Te substituting for Ge at the interface between GaAs and the Ge(110) substrate, 1.46×10¹⁴ per cm²
functional: r²SCAN
energy difference ΔE for Ge-site substitution in bulk-like Ge, measured from the main interface site: 0.22 eV
impurity energy with respect to the principal interfacial site for Ge-site substitution in the fourth atomic plane of germanium: 0.21 eV
ΔE (substituting for Ge in Ge atomic layer 2, relative to the main interface site): 0.20 eV
total energy with the impurity replacing Ge in the first atomic layer of Ge minus that with it at the main interface site: 0.00 eV

Ni_Ti at the C49-TiSi2(021)/Si(110) interface, 1.19×10¹⁴ per cm²
functional: r²SCAN
remark: another sort of site lies lower; a nearly equal site gives another shift; the contact is strongly strained; an idealized interface; this method failed its lab check
energy of an interstitial in bulk Si relative to the main interface site: 0.95 eV
relative energy of the interface interstitial (main interface site as zero): -0.54 eV
relative energy of the substitutional impurity on the Ti site in the third atomic layer of C49-TiSi2, referenced to the main interface site: 0.00 eV
segregation-profile energy at the Ti site in the bulk-like region of C49-TiSi2, zero at the main interface site: 1.23 eV
interstitial site energy inside C49-TiSi2, referenced to the main interface site: -0.34 eV

O in place of As at the interface of Ag(110) on GaAs(110), 2.2×10¹⁴ per cm²
functional: r²SCAN
remark: an idealized interface; this method failed its lab check on Si and Ge
E(As site, bulk GaAs) − E(main interface site): 1.36 eV
impurity energy on the arsenic sublattice in the fifth atomic plane of GaAs, referenced to the principal interfacial site: 1.29 eV
energy difference ΔE (As site in the 2nd GaAs atomic plane minus main interfacial site): 0.51 eV
energy on the As site in the first atomic layer of GaAs relative to the main interface site: 0.00 eV

substitutional Te on the Si site at the Ti5Si3(0001)/Si(111) interface, 1.95×10¹⁴ per cm²
functional: r²SCAN
remark: another sort of site lies lower; the contact is strongly strained; a lone dopant may differ; an idealized interface; this method failed its lab check
energy difference ΔE for Si-site substitution in bulk-like Si, measured from the main interface site: 2.16 eV
relative energy ΔE (Si site, Si atomic layer 6, main interface site = 0): 1.95 eV
substitutional impurity energy in the third atomic plane of silicon, referenced to the principal interface site: 0.89 eV
ΔE (substituting for Si in Si atomic layer 2, relative to the main interface site): 0.20 eV
total energy with the impurity replacing Si in the first atomic layer of Si minus that with it at the main interface site: 0.00 eV
ΔE (interstitial in Ti5Si3 interior minus main interface site): 0.21 eV

substitutional N on the Si site at the Sc3Si5(11-20)/Si(001) interface, 1.12×10¹⁴ per cm²
functional: r²SCAN
remark: another sort of site lies lower; an idealized interface; this method failed its lab check
relative energy of the interface interstitial (main interface site as zero): -0.88 eV
energy difference between the Si-substitutional interface site and the main interface site (former minus latter): 0.00 eV
ΔE (interstitial in Sc3Si5 interior minus main interface site): -0.47 eV
E(Si site, bulk Sc3Si5) − E(main interface site): 0.20 eV